DFT results

Q: What does GGA-PBEsol give for Zn5SSe2Te2 in R3m?
A: The unit cell volume (hexagonal axes) is 716.3 Å³ and the number of formula units Z is 3.

Task: estimate the GGA-PBEsol result for platinum dialuminide in P-3m1, no. 164.
Answer: cell volume V 45.85 Å³, number of formula units Z 1 and volume per atom 15.28 Å³

Task: estimate the r²SCAN result for Ti₂InBi in P4/nmm, no. 129.
Answer: conventional cell volume 195.8 Å³, number of formula units Z 2 and volume per atom 24.47 Å³

Q: What does r²SCAN give for Ta4Nb2C3 in P3m1?
A: The unit-cell volume (Z = 1) is 125.2 Å³ and the volume per atom is 13.91 Å³.

Task: estimate the MACE-MPA-0 (machine-learned potential) result for WMoNiAl in F-43m, no. 216.
Answer: unit cell volume (16 atoms) 225.1 Å³

Task: estimate the PET-OMat-S (machine-learned potential) result for tantalum diboride in Cmmm, no. 65.
Answer: cell volume V 55.29 Å³, number of atoms in the cell 6 and volume per atom 9.215 Å³

Q: What does r²SCAN give for CoNiAl₂ in P2₁, no. 4?
A: The unit cell volume is 94.97 Å³ and the number of formula units Z is 2.

Task: estimate the BEEF-vdW result for Hf₂IrGe₂ in P4/mbm, no. 127.
Answer: unit cell volume (10 atoms) 173.9 Å³